{"compound": "KLiSnTe2", "space_group": "#62", "method": "r2SCAN+rVV10", "D_calc [g/cm³]": 4.25, "atomisation energy per atom [eV/atom]": 3.04}
{"compound": "Ti5Se4", "space_group": "#87", "method": "r²SCAN", "D_calc [g/cm³]": 5.63, "signed distance to the hull of all other phases (positive above) [meV atom⁻¹]": -14, "atomisation energy per atom [eV/atom]": 4.90, "density of states at the Fermi level [per eV per atom]": 0.74}
{"compound": "SnGe2Te3", "space_group": "#156", "method": "r2SCAN+rVV10", "D_calc [g/cm³]": 6.23, "signed distance to the hull of all other phases (positive above) [meV atom⁻¹]": 21, "atomisation energy per atom [eV/atom]": 3.30}
{"compound": "Ca3Cu3AsP2", "space_group": "#194", "method": "r2SCAN+rVV10", "D_calc [g/cm³]": 4.44, "signed distance to the hull of all other phases (positive above) [meV atom⁻¹]": 7, "atomisation energy per atom [eV/atom]": 4.22}
{"compound": "hexagonal BaZrSe3", "method": "r²SCAN", "D_calc [g/cm³]": 5.33, "signed distance to the hull of all other phases (positive above) [meV atom⁻¹]": 69, "atomisation energy per atom [eV/atom]": 4.94}
{"compound": "SrSnSe2", "space_group": "#25", "method": "r2SCAN+rVV10", "D_calc [g/cm³]": 5.20, "signed distance to the hull of all other phases (positive above) [meV atom⁻¹]": 23, "atomisation energy per atom [eV/atom]": 4.11}
{"compound": "BaS3", "space_group": "#113", "method": "r2SCAN+rVV10", "D_calc [g/cm³]": 3.95, "signed distance to the hull of all other phases (positive above) [meV atom⁻¹]": -53, "atomisation energy per atom [eV/atom]": 4.18, "measured": "density = 3.94 g/cm³"}
{"compound": "cubic double perovskite Sr2AlSbO6", "method": "r²SCAN", "D_calc [g/cm³]": 5.94, "signed distance to the hull of all other phases (positive above) [meV atom⁻¹]": -41, "atomisation energy per atom [eV/atom]": 5.46}
{"compound": "YCrB4", "space_group": "#55", "system": "NSP calculation", "method": "r²SCAN", "D_calc [g/cm³]": 5.25, "atomisation energy per atom [eV/atom]": 6.06, "measured": "YCrB4 (YCrB4 type, Pbam): density = 5.14 g/cm³"}
{"compound": "TiOs2Ga2", "space_group": "#139", "method": "r²SCAN", "D_calc [g/cm³]": 13.24, "signed distance to the hull of all other phases (positive above) [meV atom⁻¹]": 14, "atomisation energy per atom [eV/atom]": 5.79}
{"compound": "KNbB2O6", "space_group": "#31", "method": "r2SCAN+rVV10", "D_calc [g/cm³]": 3.13, "signed distance to the hull of all other phases (positive above) [meV atom⁻¹]": 28, "atomisation energy per atom [eV/atom]": 6.46}
{"compound": "YbCuGe", "space_group": "#194", "method": "r²SCAN", "D_calc [g/cm³]": 8.94, "atomisation energy per atom [eV/atom]": 3.88, "density of states at the Fermi level [per eV per atom]": 1.58, "measured": "YbCuGe (hexagonal): density = 9.49 g/cm³ (298 K)"}
{"compound": "KIr3Te6", "space_group": "#148", "system": "NSP calculation", "method": "r2SCAN+rVV10", "D_calc [g/cm³]": 7.18, "atomisation energy per atom [eV/atom]": 4.24, "density of states at the Fermi level [per eV per atom]": 0.628}
{"compound": "Ir3Si", "space_group": "I4/mcm", "method": "r²SCAN", "D_calc [g/cm³]": 18.32, "signed distance to the hull of all other phases (positive above) [meV atom⁻¹]": 28, "atomisation energy per atom [eV/atom]": 6.88, "density of states at the Fermi level [per eV per atom]": 0.60, "measured": "density = 18.52 g/cm³ (SeTl type)"}
{"compound": "wolframite-type ScTaO4", "method": "r²SCAN", "D_calc [g/cm³]": 6.89, "signed distance to the hull of all other phases (positive above) [meV atom⁻¹]": -71, "atomisation energy per atom [eV/atom]": 7.37}
{"compound": "Ba3Cd2As4", "space_group": "#12", "method": "r²SCAN", "D_calc [g/cm³]": 5.76, "signed distance to the hull of all other phases (positive above) [meV atom⁻¹]": -4, "atomisation energy per atom [eV/atom]": 3.24, "density of states at the Fermi level [per eV per atom]": 0.09}
{"compound": "Cs3C8", "space_group": "#166", "method": "r2SCAN+rVV10", "D_calc [g/cm³]": 2.50, "signed distance to the hull of all other phases (positive above) [meV atom⁻¹]": 21, "atomisation energy per atom [eV/atom]": 5.87, "density of states at the Fermi level [per eV per atom]": 0.41}
{"compound": "Hf3Ni2Sn3", "space_group": "Amm2", "method": "PBE", "D_calc [g/cm³]": 10.48, "signed distance to the hull of all other phases (positive above) [meV atom⁻¹]": 111, "atomisation energy per atom [eV/atom]": 5.23, "density of states at the Fermi level [per eV per atom]": 0.32}
{"compound": "HgO", "space_group": "#91", "method": "r2SCAN+rVV10", "D_calc [g/cm³]": 10.67, "signed distance to the hull of all other phases (positive above) [meV atom⁻¹]": 77, "atomisation energy per atom [eV/atom]": 2.17, "measured": "HgO (montroydite, Pnma): density = 11.23 g/cm³ (298 K); HgO (rhombic, Pnma): cohesive energy = 2.0619 eV per atom (0 K)"}
{"compound": "BaFe2O4·H2O", "space_group": "#1", "method": "PBE", "D_calc [g/cm³]": 4.39, "signed distance to the hull of all other phases (positive above) [meV atom⁻¹]": 29, "atomisation energy per atom [eV/atom]": 4.76}
{"compound": "TlAgSe", "space_group": "#129", "system": "NSP calculation", "method": "PBE", "D_calc [g/cm³]": 8.10, "atomisation energy per atom [eV/atom]": 2.64, "measured": "TlAgSe (TiNiSi type, Pnma): density = 8.93 g/cm³ (X-ray diffraction)"}
{"compound": "Ba6V2W2O17", "space_group": "#194", "method": "r²SCAN", "D_calc [g/cm³]": 6.23, "signed distance to the hull of all other phases (positive above) [meV atom⁻¹]": 6, "atomisation energy per atom [eV/atom]": 6.18}
{"compound": "perovskite CaSnO3", "method": "r²SCAN", "D_calc [g/cm³]": 5.55, "signed distance to the hull of all other phases (positive above) [meV atom⁻¹]": -24, "atomisation energy per atom [eV/atom]": 5.27, "measured": "density = 5.572 g/cm³ (perovskite type, X-ray cell volume)"}
{"compound": "BaNbO(IO3)5", "space_group": "#9", "method": "r2SCAN+rVV10", "D_calc [g/cm³]": 5.32, "signed distance to the hull of all other phases (positive above) [meV atom⁻¹]": -12, "atomisation energy per atom [eV/atom]": 3.75}
{"compound": "ZrSiS", "space_group": "P4/nmm", "method": "r²SCAN", "D_calc [g/cm³]": 4.90, "signed distance to the hull of all other phases (positive above) [meV atom⁻¹]": -101, "atomisation energy per atom [eV/atom]": 5.79, "density of states at the Fermi level [per eV per atom]": 0.12, "measured": "density = 4.91 g/cm³ (tetragonal, directly measured density)"}
{"compound": "MnIr5Zn3Sn", "space_group": "#160", "method": "r²SCAN", "D_calc [g/cm³]": 15.48, "atomisation energy per atom [eV/atom]": 4.91, "density of states at the Fermi level [per eV per atom]": 0.35}
{"compound": "Co3MnF12", "space_group": "#15", "method": "r2SCAN+U", "D_calc [g/cm³]": 3.98, "signed distance to the hull of all other phases (positive above) [meV atom⁻¹]": 20}
{"compound": "Zr2B2P", "space_group": "#187", "method": "r²SCAN", "D_calc [g/cm³]": 5.80, "signed distance to the hull of all other phases (positive above) [meV atom⁻¹]": 177, "atomisation energy per atom [eV/atom]": 6.51, "density of states at the Fermi level [per eV per atom]": 0.34}
{"compound": "BaMg2P2", "space_group": "#62", "method": "r²SCAN", "D_calc [g/cm³]": 3.38, "signed distance to the hull of all other phases (positive above) [meV atom⁻¹]": 30, "atomisation energy per atom [eV/atom]": 3.55}
{"compound": "LiZr3P4", "space_group": "#221", "method": "r²SCAN", "D_calc [g/cm³]": 4.56, "signed distance to the hull of all other phases (positive above) [meV atom⁻¹]": 62, "atomisation energy per atom [eV/atom]": 5.29, "density of states at the Fermi level [per eV per atom]": 0.28}
{"compound": "Cs2NaTlAs2", "space_group": "#72", "method": "PBE", "D_calc [g/cm³]": 4.97, "signed distance to the hull of all other phases (positive above) [meV atom⁻¹]": -19, "atomisation energy per atom [eV/atom]": 2.13}
{"compound": "Ba3AlSe4F", "space_group": "#140", "method": "PBE", "D_calc [g/cm³]": 4.94, "signed distance to the hull of all other phases (positive above) [meV atom⁻¹]": 99, "atomisation energy per atom [eV/atom]": 4.31}